Simulation summary

r²SCAN+D4+SOC run on La2Ag3Zn4In [P-4m2, no. 115], neutral vacancy on the silver sublattice (4-fold site), 30-atom cell, chemical potentials of the pure elements (remark: doubtful: it includes the strain energy of another functional's geometry) finished: formation energy = 1.12 eV
r²SCAN+rVV10 run on germanium ditelluride [I-42d, no. 122], neutral vacancy on the germanium sublattice, Ge-rich regime finished: formation energy = 1.11 eV
TPSS run on CdAl2SnO6 [R3], neutral Al-on-Sn antisite, 40-atom cell, from the pure elements (remark: doubtful: it includes the strain energy of another functional's geometry) finished: formation energy = -1.23 eV
r2SCAN run on NbVO5 [Pnma, no. 62], neutral vacancy on the niobium sublattice, Nb-rich regime finished: formation energy = 14.65 eV
r2SCAN run on BaPd5 [P6/mmm, no. 191], neutral vacancy on the barium sublattice, Ba-rich regime finished: formation energy = 4.87 eV
r2SCAN run on Hf3Zr2C4N [R-3m, no. 166], neutral vacancy on the carbon sublattice (next to 6 Hf), 30-atom cell, chemical potentials of the pure elements finished: formation energy = 1.65 eV
PBEsol run on Co5Ni3Cu2 [Pm, no. 6], neutral vacancy on the copper sublattice (next to 6 Co, 2 Cu and 4 Ni), 40-atom cell, chemical potentials of the pure elements (remark: doubtful: it relaxed to a cell whose proportions differ from the given one's by over 8%) finished: formation energy = 1.46 eV
MACE-MPA-0 (machine-learned potential) run on PtNiCu2 [I-4m2, no. 119], neutral vacancy on the platinum sublattice, 32-atom cell, chemical potentials of the pure elements finished: formation energy = 1.67 eV